Calculated properties

| formula | space group | system | method | remark | result |
|---|---|---|---|---|---|
| Cu$_{2}$NiP | No. 160 | - | DFT-r2SCAN | - | 3d-projected electron count per Ni site in the occupied bands 8.9; centroid of the occupied Ni 3d PDOS (E$_{F}$ = 0) -2.28 eV; 3d-projected electron count per Cu site in the occupied bands 9.7; centroid of the occupied Cu 3d PDOS (E$_{F}$ = 0) -3.12 eV; 3p-projected electron count per P site in the occupied bands 4.0; centroid of the occupied P 3p PDOS (E$_{F}$ = 0) -5.14 eV |
| Sr2Cu2HfS5 | C2/m | - | GW (G0W0@r2SCAN) | - | Z(VBM) 0.72; quasi-particle pole strength at the conduction band bottom 0.76 |
| film of orthorhombic Ru$_{5}$Si$_{3}$(010) on α-BiNbO$_{4}$(100) | - | - | r2SCAN+rVV10 | - | shortest interatomic distance across the interface 1.66 Å; interface dipole barrier 0.58 eV |
| 6H-perovskite Ir$_{2}$NiBa$_{3}$O$_{9}$ | - | neutral Ni vacancy (V$_\text{Ni}$), μ_Ni at the Ni-rich limit | r2SCAN+U | - | unrelaxed formation energy E$_{f}$ 3.04 eV; change in total magnetization 0.0 μ_B |
| MgLiNaO$_{2}$ | No. 156 | - | r2SCAN shifted to the HSE06 gap | - | index of refraction at 589 nm for light polarized perpendicular to the c-axis 1.62; n$_{c}$(589 nm) 1.67 |
| I41/amd Sn(110) on P212121 As2O5(101) | - | - | r2SCAN+rVV10 | this method failed a lab check: work of separation | interfacial work of separation 1.65 J m-2 |
| SnCo$_{2}$Y$_{2}$GeC | No. 8 | - | DFT-r2SCAN | - | elastic constant C$_{11}$ 192 GPa; elastic constant C$_{12}$ 52.2 GPa; elastic constant C$_{13}$ 57.3 GPa; elastic constant C$_{22}$ 189 GPa; elastic constant C$_{23}$ 96.9 GPa; elastic constant C$_{33}$ 160 GPa |
| film of face-centered cubic Ag(111) on tetragonal Ag$_{2}$BaGeS$_{4}$(110), coincidence cell 3 | - | - | r2SCAN+rVV10 | - | shortest interatomic distance across the interface 2.56 Å; interface dipole barrier 0.367 eV |
| SnCrPdO$_{6}$ | No. 102 | - | DFT-r2SCAN | - | splitting between the top valence band and the next same-spin band 0.00 eV |
| NaYZnS$_{3}$O$_{12}$ | No. 161 | - | r2SCAN shifted to the HSE06 gap | - | photon energy at which the direct absorption coefficient reaches 1 μm⁻¹ 7.13 eV; computed absorption threshold measured from the band-gap energy 0.50 eV; photon energy at which the direct absorption coefficient reaches 10 μm⁻¹ 7.96 eV; direct optical absorption coefficient α at λ = 589 nm 0.00 per μm; photovoltaic efficiency limit of a 0.5 μm film from direct optical transitions 0.0 % |
| WIn$_{2}$BiO$_{8}$ | No. 65 | - | DFT-r2SCAN | - | shear modulus 72.7 GPa; elastic modulus (E) 191 GPa; Poisson ratio 0.31; crystal density 7.99 g/cm^3; bulk modulus (K) 164 GPa; universal anisotropy 1.9 |
| Sr4In2Zn6Sn3Ge5 | Fmm2 | -1.5% biaxial strain in the (001) plane | DFT-r2SCAN | - | V/N 22.6 Å³ per atom |
| IrMgNaH$_{6}$ | No. 216 | - | HSE06+BSE | - | excitation energy of the lowest-lying bright excitonic state 4.606 eV; refractive index n at 589 nm with electron-hole interaction 2.244 |
| Zn$_{2}$RaO$_{3}$ | No. 71 | - | DFT-r2SCAN | - | crystal density 8.10 g/cm^3; signed distance to the hull of all other phases (positive above) 32 meV per atom; E$_{coh}$ per atom 4.08 eV per atom |
| HfIn$_{3}$Na$_{3}$S$_{8}$ | No. 166 | - | r2SCAN shifted to the HSE06 gap | - | long-wavelength limit of the optical refractive index n$_{∞}$ 2.38; ion-clamped dielectric constant 5.67; 589 nm refractive index 2.55; birefringence in the long-wavelength limit 0.194; birefringence (λ = 589 nm) 0.284; photon energy at which the direct absorption coefficient reaches 1 μm⁻¹ 2.61 eV |
| Ni$_{12}$Mg$_{2}$P$_{7}$ | No. 147 | - | DFT-r2SCAN | - | unscreened Drude plasma frequency ħω_p 2.94 eV; lowest of the three principal unscreened plasma energies 2.75 eV; lowest bulk plasmon energy 20.11 eV; −Re(ε)/Im(ε) at a wavelength of 633 nm 0.09; solar absorptivity of the opaque material 43 %; visible transmittance T$_{vis}$ at a film thickness of 10 nm 30 % |
| C$_{14}$H$_{18}$BrNO$_{4}$S | No. 4 | - | DFT-HSE06 | - | computed minimum direct energy gap 5.25 eV; computed band gap with SOC 5.22 eV |
| Ba2In2O5 | Ima2 | +1% biaxial strain in the (001) plane | DFT-r2SCAN | - | electron effective mass 0.27 m_0 |
| R-3m TlBiS2(0001) on R-3m Sb2Te2Se(0001) | - | - | r2SCAN+rVV10 | - | interfacial work of separation 0.257 J m-2; shortest interatomic distance across the interface 3.58 Å; interface dipole barrier -0.00844 eV |
| Sr3GeO5 | P4/ncc | - | DFT-r2SCAN | - | computed VBM–CBM gap 3.67 eV |
| Al$_{2}$Sr$_{3}$As$_{4}$ | No. 15 | CB electrons | r2SCAN+SOC | - | Seebeck coefficient α for a doping density of 1e+18/cm³ at 300 K -491 μV K⁻¹; Seebeck coefficient α for a doping density of 1e+19/cm³ at 300 K -298 μV K⁻¹; Seebeck coefficient α for a doping density of 1e+20/cm³ at 300 K -140 μV K⁻¹; Seebeck coefficient α for a doping density of 1e+21/cm³ at 300 K -67 μV K⁻¹ |
| AgPS$_{3}$ | No. 12 | - | DFT-r2SCAN | - | E above hull 6 meV per atom; E$_{coh}$ per atom 3.26 eV per atom; crystal density 3.51 g/cm^3 |
| AlZn$_{11}$Zr | No. 12 | - | DFT-r2SCAN | - | intensity reflection coefficient at 450 nm 67 %; intensity reflection coefficient at 550 nm 62 %; intensity reflection coefficient at 633 nm 60 %; intensity reflection coefficient at 650 nm 59 % |
| Hf2ZrSnN | Cmcm | - | DFT-r2SCAN | - | avg. Bader charge (Hf) 1.24 e; avg. Bader charge (Zr) 1.19 e; avg. Bader charge (Sn) -1.68 e; avg. Bader charge (N) -1.99 e |
| ZrNiBi | Cmcm | - | vdW-DF-cx | doubtful: it includes the strain energy of another functional's geometry | formation energy per atom -0.40 eV per atom |
| TlO$_{2}$H | No. 31 | - | DFT-HSE06 | - | computed VBM–CBM gap 1.17 eV |
| Al$_{2}$NP | No. 160 | - | DFT-HSE06 | - | computed direct gap E$_{g}$,dir 0.310 eV |
| RhCo$_{2}$ | No. 12 | - | DFT-r2SCAN | - | unscreened plasma frequency 5.47 eV; √⟨v_F²⟩ 4.17 ×10⁵ m/s; interconnect figure of merit ρλ 8.81 ×10⁻¹⁶ Ω m²; minimum unscreened plasma frequency 4.97 eV; plasma frequency along the direction where it is highest 6.03 eV; resistivity–mean free path product along the best axis 6.43 ×10⁻¹⁶ Ω m² |
| LiGdSe2 | R-3m | - | r2SCAN and PBEsol | - | static k value 20.9 |
| FeCo$_{3}$N$_{4}$ | No. 121 | - | DFT-r2SCAN | - | intensity reflection coefficient at 450 nm 62 %; intensity reflection coefficient at 550 nm 66 %; intensity reflection coefficient at 633 nm 67 %; intensity reflection coefficient at 650 nm 67 % |
| Bi$_{2}$Cu$_{3}$K$_{2}$Rb | No. 166 | - | PET-MAD-S 1.6 (machine-learned potential) | - | formation energy per atom -0.20 eV per atom |
| KOs2O8 | P-1 | - | r2SCAN+rVV10 | - | Os 5d projected DOS at the Fermi level (states/eV per Os atom) 0.78; O 2p projected DOS at the Fermi level (states/eV per O atom) 0.26 |